Computed values

At the DFT-r2SCAN level, CoPtGeAs (P3m1, #156) shows a magnitude of the spin contribution to the cobalt magnetic moment in the presence of SOC of 0.12 Bohr magnetons.

At the DFT-r2SCAN level, Rb₅IrO₆ (C2/m, #12) shows a magnitude of the spin contribution to the iridium magnetic moment in the presence of SOC of 0.71 Bohr magnetons and a net spin magnetisation including spin-orbit coupling of 1.87 μB per formula unit.

According to DFT-r2SCAN, HfTiMn (Imma, #74) has a magnitude of the spin contribution to the hafnium magnetic moment in the presence of SOC of 0.61 Bohr magnetons, a magnitude of the spin contribution to the titanium magnetic moment in the presence of SOC of 0.76 Bohr magnetons, a magnitude of the spin contribution to the manganese magnetic moment in the presence of SOC of 3.12 Bohr magnetons and a net spin magnetisation including spin-orbit coupling of 1.02 μB per formula unit.

According to r2SCAN+U, FrWF₆ (C2/c, #15) has a magnitude of the spin contribution to the tungsten magnetic moment in the presence of SOC of 0.43 Bohr magnetons and a net spin magnetisation including spin-orbit coupling of 0.96 μB per formula unit.

According to r2SCAN+rVV10, K₂U₂NpS₆ (C2/m, #12) has a magnitude of the spin contribution to the uranium magnetic moment in the presence of SOC of 2.15 Bohr magnetons, a magnitude of the spin contribution to the neptunium magnetic moment in the presence of SOC of 3.43 Bohr magnetons and a net spin magnetisation including spin-orbit coupling of 8.63 μB per formula unit.

At the DFT-r2SCAN level, Na₂PuAlH₈ (P2/m, #10) shows a magnitude of the spin contribution to the plutonium magnetic moment in the presence of SOC of 4.14 Bohr magnetons.

At the r2SCAN+rVV10 level, In2UTe3 (C2/m) shows a magnitude of the spin contribution to the uranium magnetic moment in the presence of SOC of 2.19 Bohr magnetons and a net spin magnetisation including spin-orbit coupling of 2.09 μB per formula unit.

According to DFT-r2SCAN, Na₃Cd₂PtO₆ (C2/m, #12) has a magnitude of the spin contribution to the platinum magnetic moment in the presence of SOC of 0.22 Bohr magnetons and a net spin magnetisation including spin-orbit coupling of 0.74 μB per formula unit.

At the DFT-r2SCAN level, Sr2InHfO6 (P21/c) shows a magnitude of the spin contribution to the oxygen magnetic moment in the presence of SOC of 0.16 Bohr magnetons and a net spin magnetisation including spin-orbit coupling of 0.99 μB per formula unit.

According to r2SCAN+U, Ca₂YbCu₂O₄Cl₂ (I4/mmm, #139) has a magnitude of the spin contribution to the ytterbium magnetic moment in the presence of SOC of 0.54 Bohr magnetons and a magnitude of the spin contribution to the copper magnetic moment in the presence of SOC of 0.35 Bohr magnetons.

At the r2SCAN+rVV10 level, NaPaBrCl4 (C2/m) shows a magnitude of the spin contribution to the protactinium magnetic moment in the presence of SOC of 0.85 Bohr magnetons.

At the r2SCAN+rVV10 level, Rb₂AgYbCl₆ (Fm3̄m, #225) shows a magnitude of the spin contribution to the ytterbium magnetic moment in the presence of SOC of 0.70 Bohr magnetons.

At the r2SCAN+U level, SrUMoO₆ (C2/c, #15) shows a magnitude of the spin contribution to the molybdenum magnetic moment in the presence of SOC of 1.01 Bohr magnetons.

At the r2SCAN+rVV10 level, RbScPuBr₆ (P3̄1c, #163) shows a magnitude of the spin contribution to the scandium magnetic moment in the presence of SOC of 0.34 Bohr magnetons, a magnitude of the spin contribution to the plutonium magnetic moment in the presence of SOC of 5.03 Bohr magnetons and a net spin magnetisation including spin-orbit coupling of 5.86 μB per formula unit.

At the r2SCAN+rVV10 level, RbCuPuCl₅ (C2/c, #15) shows a magnitude of the spin contribution to the plutonium magnetic moment in the presence of SOC of 4.57 Bohr magnetons and a net spin magnetisation including spin-orbit coupling of 4.86 μB per formula unit.

According to DFT-r2SCAN, CaBi₂RuO₆ (C2, #5) has a magnitude of the spin contribution to the ruthenium magnetic moment in the presence of SOC of 1.09 Bohr magnetons.

According to r2SCAN+U, FePaTcO6 (P-31c) has a magnitude of the spin contribution to the iron magnetic moment in the presence of SOC of 3.99 Bohr magnetons, a magnitude of the spin contribution to the technetium magnetic moment in the presence of SOC of 1.50 Bohr magnetons and a net spin magnetisation including spin-orbit coupling of 2.00 μB per formula unit.

According to r2SCAN+rVV10, BiNpCl₂F₆ (Pmmn, #59) has a magnitude of the spin contribution to the neptunium magnetic moment in the presence of SOC of 1.64 Bohr magnetons.

According to r2SCAN+rVV10, Cs₂YbInI₆ (Fm3̄m, #225) has a magnitude of the spin contribution to the ytterbium magnetic moment in the presence of SOC of 0.30 Bohr magnetons.

At the r2SCAN+rVV10 level, Tl2UPuS4 (P2/m) shows a magnitude of the spin contribution to the uranium magnetic moment in the presence of SOC of 2.26 Bohr magnetons and a magnitude of the spin contribution to the plutonium magnetic moment in the presence of SOC of 4.63 Bohr magnetons.

According to r2SCAN+rVV10, RbLiPuCl₆ (P3̄1c, #163) has a magnitude of the spin contribution to the plutonium magnetic moment in the presence of SOC of 3.66 Bohr magnetons and a net spin magnetisation including spin-orbit coupling of 3.84 μB per formula unit.

According to DFT-r2SCAN, HgCdF₅ (C2/c, #15) has a magnitude of the spin contribution to the mercury magnetic moment in the presence of SOC of 0.28 Bohr magnetons.

According to DFT-r2SCAN, Li₃Rh₂US₆ (C2/m, #12) has a magnitude of the spin contribution to the uranium magnetic moment in the presence of SOC of 1.83 Bohr magnetons.

According to DFT-r2SCAN, FePt₄ (C2, #5) has a magnitude of the spin contribution to the iron magnetic moment in the presence of SOC of 3.49 Bohr magnetons, a magnitude of the spin contribution to the platinum magnetic moment in the presence of SOC of 0.34 Bohr magnetons and a net spin magnetisation including spin-orbit coupling of 4.70 μB per formula unit.

At the DFT-r2SCAN level, Sc₄BiSb₂ (I4̄2d, #122) shows a magnitude of the spin contribution to the scandium magnetic moment in the presence of SOC of 0.50 Bohr magnetons and a net spin magnetisation including spin-orbit coupling of 2.99 μB per formula unit.

According to DFT-r2SCAN, Mo₂FePt (Pmmm, #47) has a magnitude of the spin contribution to the iron magnetic moment in the presence of SOC of 2.50 Bohr magnetons.

At the r2SCAN+rVV10 level, TlCrGeSe₃ (P2₁/m, #11) shows a magnitude of the spin contribution to the chromium magnetic moment in the presence of SOC of 2.91 Bohr magnetons and a net spin magnetisation including spin-orbit coupling of 3.00 μB per formula unit.

According to r2SCAN+U+rVV10, Rb₂WCl₆ (C2/m, #12) has a magnitude of the spin contribution to the tungsten magnetic moment in the presence of SOC of 1.23 Bohr magnetons.

At the r2SCAN+U+rVV10 level, Rb₃Tl₃CuCl₈ (C2/m, #12) shows a magnitude of the spin contribution to the copper magnetic moment in the presence of SOC of 0.65 Bohr magnetons and a net spin magnetisation including spin-orbit coupling of 1.00 μB per formula unit.

At the DFT-r2SCAN level, FePt12In3 (P4/mmm) shows a magnitude of the spin contribution to the iron magnetic moment in the presence of SOC of 3.60 Bohr magnetons and a net spin magnetisation including spin-orbit coupling of 4.86 μB per formula unit.

According to r2SCAN+rVV10, K2NpSbTe4 (P2/m) has a magnitude of the spin contribution to the neptunium magnetic moment in the presence of SOC of 3.70 Bohr magnetons.

According to r2SCAN+U, Y₆PuO₁₂ (R3̄, #148) has a magnitude of the spin contribution to the plutonium magnetic moment in the presence of SOC of 1.95 Bohr magnetons.